Simulation summary

According to r²SCAN, the (100) surface plane of MgIn$_4$Se$_7$ (C2, monoclinic) has an E$_{surf}$ of 0.46 J/m2.

At the PBEsol level, the (101) surface of YFe (Pnma) (no spin) shows an E$_{surf}$ of 1.37 J/m2.

According to r²SCAN, the (010) surface plane of Sr$_2$CaMoO$_6$ (P2$_1$/c, monoclinic) (terminated by O over O and Sr) has an E$_{surf}$ of 1.07 J/m2.

At the r²SCAN level, the (10-10) surface of CaCu4Au (P-6m2) (another cut) shows an E$_{surf}$ of 1.21 J/m2.

At the r²SCAN level, the (100) surface plane of WIr$_8$Tl (Cmmm, orthorhombic) shows an E$_{surf}$ of 2.68 J/m2.

At the r²SCAN level, the (11$\bar{2}$2) surface plane of V$_5$Ge$_3$B (P6$_3$/mcm, hexagonal) shows an E$_{surf}$ of 2.10 J/m2.

According to BLYP, the (100) surface of SrCaMgAsSb (Cmc21) (6.7 Å film) (remark: doubtful: it includes the strain energy of another functional's geometry) has an E$_{surf}$ of 0.73 J/m2.

At the r²SCAN level, the (010) surface plane of Ag$_2$MgGeS$_4$ (Pc, monoclinic) shows an E$_{surf}$ of 0.36 J/m2.